At the DFT-r2SCAN level, Pr₁₂Re₅C₁₅ in P-62m, #189 shows a real part of the dielectric constant at a wavelength of 633 nm of 8.1 and an ε2 at 633 nm of 15.